Task: estimate the MACE-MPA-0 (machine-learned potential) result for Mo5TaTi2 in P42/mmc, no. 131.
Answer: cell volume V 258.1 Å³ and number of atoms in the cell 16

Task: estimate the PET-OMAD-S (machine-learned potential) result for Hf2ZrTi2N5 in C2/m.
Answer: unit cell volume 213.8 Å³, number of formula units Z 2 and volume per atom 10.69 Å³

Task: estimate the PBEsol result for PdV5 in P4/mmm, no. 123.
Answer: unit cell volume 79.89 Å³ and number of formula units Z 1

Task: estimate the PET-MAD-S 1.6 (machine-learned potential) result for Pb4Cs4I7Cl5 in Pm, no. 6.
Answer: unit cell volume 840.5 Å³ and number of atoms in the cell 20

Task: estimate the r2SCAN result for Cu7Ni in I4/mmm, no. 139.
Answer: cell volume V 180.5 Å³, number of atoms in the cell 16 and volume per atom 11.28 Å³

Q: What does PBEsol give for IrCoRuNb in F-43m, no. 216?
A: The cell volume V is 222.6 Å³ and the number of atoms in the cell is 16.

Q: What does r2SCAN+rVV10 give for Nb3ZrC4 in R-3m, no. 166?
A: The unit-cell volume (hexagonal axes) is 278.4 Å³ and the number of formula units Z is 3.

Task: estimate the r2SCAN+SOC result for BiZnBaBr in R-3m, no. 166.
Answer: volume of the unit cell (hexagonal axes) 836.1 Å³, number of formula units Z 6 and volume per atom 34.84 Å³

Task: estimate the r2SCAN result for Ba6NiCu in P-31c.
Answer: unit cell volume 804.2 Å³ and number of formula units Z 2

Task: estimate the r2SCAN result for WAlGe in I4mm.
Answer: unit-cell volume 89.92 Å³ and number of atoms in the cell 6

Q: What does optB88-vdW give for Cd2SrAs2 in P-3m1, no. 164?
A: The conventional cell volume (5 atoms) is 133.4 Å³ and the volume per atom is 26.67 Å³.

Task: estimate the r2SCAN+rVV10 result for Rb2PuO2Cl4 in C2/m.
Answer: unit cell volume (18 atoms) 461.5 Å³

Task: estimate the SevenNet-0 (machine-learned potential) result for Ga6P4AsSb in Cm, no. 8.
Answer: unit cell volume 538.2 Å³, number of formula units Z 2 and volume per atom 22.42 Å³

Task: estimate the r2SCAN result for Mg2Lu3In in Cmmm.
Answer: cell volume (12 atoms) 301.7 Å³ and volume per atom 25.14 Å³

Q: What does r2SCAN give for TaAlO4 in C2/m, no. 12?
A: The unit cell volume (24 atoms) is 282.0 Å³ and the volume per atom is 11.75 Å³.

Q: What does r2SCAN give for LaGa2 in I41/amd?
A: The unit cell volume is 285.5 Å³ and the number of formula units Z is 4.

Task: estimate the PBEsol result for PtNi in Pmma, no. 51.
Answer: unit cell volume 51.38 Å³ and number of atoms in the cell 4

Q: What does PBEsol give for Al2Ba3GeSi in Imm2, no. 44?
A: The unit cell volume (14 atoms) is 426.7 Å³.

Task: estimate the vdW-DF3-opt2 result for PtScMg in P21/m, no. 11.
Answer: volume of the conventional unit cell 110.6 Å³ and number of atoms in the cell 6

Task: estimate the optB88-vdW result for CoCrTi2As2 in P21/m, no. 11.
Answer: conventional cell volume (Z = 2) 167.6 Å³

Q: What does PBEsol give for TlBiSTe in R3m?
A: The unit cell volume (hexagonal axes, 12 atoms) is 357.7 Å³.

Q: What does r2SCAN give for ZrNb2Fe4Ni in R3m?
A: The cell volume V (hexagonal axes, Z = 9) is 1020 Å³.

Q: What does HSE06 give for Au2AgPSe4 in I-42m, no. 121?
A: The conventional cell volume (Z = 2) is 396.4 Å³ and the volume per atom is 24.77 Å³.

Q: What does r2SCAN give for Mn3Ir in Pm-3n (remark: not the ground state)?
A: The conventional cell volume is 120.0 Å³, the number of formula units Z is 2 and the volume per atom is 15.00 Å³.

Task: estimate the PBEsol result for SiS2 in Pa-3, no. 205.
Answer: unit-cell volume (12 atoms) 184.4 Å³

Q: What does PBEsol give for Ag3W in Pmmm, no. 47?
A: The cell volume V (4 atoms) is 65.11 Å³ and the volume per atom is 16.28 Å³.

Task: estimate the PBE result for Pb4NiTb in Cmcm, no. 63.
Answer: unit cell volume (Z = 4) 637.9 Å³

Q: What does r2SCAN give for U2Mn3Si in P63/mmc?
A: The unit-cell volume (12 atoms) is 187.9 Å³.

Q: What does PBEsol give for ScAlN2 in P3m1?
A: The volume of the unit cell is 48.91 Å³ and the number of formula units Z is 1.

Task: estimate the MACE-MPA-0+D3(BJ) (machine-learned potential) result for NiAlNa2O4 in P2/m, no. 10 (remark: not the ground state).
Answer: cell volume (8 atoms) 77.62 Å³

Q: What does MACE-MPA-0+D3(BJ) (machine-learned potential) give for InGaSe2 in R3m?
A: The conventional cell volume (hexagonal axes) is 325.1 Å³, the number of formula units Z is 3 and the volume per atom is 27.09 Å³.

Q: What does MACE-MPA-0 (machine-learned potential) give for Sb3Al5PAs7 in Pm, no. 6?
A: The unit-cell volume (16 atoms) is 411.6 Å³.